Calculated properties

At the the RPA on the volume (on r2SCAN's orbitals) level, Mg2SeS (space group P-4m2, no. 115) shows a volume in the random-phase approximation of 24.18 Å3/atom.
According to the RPA on the volume (on r2SCAN's orbitals), MgHgTe2 (space group R3m, no. 160) has a volume in the random-phase approximation of 34.00 Å3/atom.